Within r2SCAN+D3(BJ)-ATM, tetragonal InZn (I41/amd) is found to have a unit-cell volume (Z = 4) of 158.7 Å³.
Within vdW-DF3-opt1, trigonal Zr3S4Se2 (P31m) is found to have a unit cell volume of 206.7 Å³ and a number of formula units Z of 1.
monoclinic PtHfIrO6 (P21/c) was studied in r2SCAN, where its cell volume V (Z = 8) equals 790.6 Å³.
tetragonal InO (I4/mmm) was studied in r2SCAN, where its conventional cell volume (8 atoms) equals 146.4 Å³.
Within PET-OMat-S (machine-learned potential), NaSe (P63/mmc) is found to have a unit cell volume (8 atoms) of 208.7 Å³.
tetragonal ordered In0.5Al0.5P (I-42d) was studied in PBEsol, where its volume of the unit cell (16 atoms) equals 363.2 Å³.
Fe13Co2 (C2/m) was studied in r2SCAN, where its cell volume V (30 atoms) equals 347.4 Å³.
Sc2CuIn8 (P4/mmm) was studied in r2SCAN, where its cell volume (11 atoms) equals 244.8 Å³.
Within PET-OMAD-S (machine-learned potential), monoclinic WAlO4 (C2/m) is found to have a unit cell volume of 238.3 Å³ and a number of atoms in the cell of 24.
tetragonal CaBeZn2S4 (I-42m) was studied in PBEsol, where its unit-cell volume (Z = 2) equals 315.5 Å³.
Sn3Ge2 (Imm2) was studied in r2SCAN, where its unit cell volume equals 599.3 Å³, its number of formula units Z equals 4 and its volume per atom equals 29.97 Å³.
Within r2SCAN, orthorhombic LiMg3Ga (Cmcm) is found to have a cell volume V of 382.2 Å³ and a number of formula units Z of 4.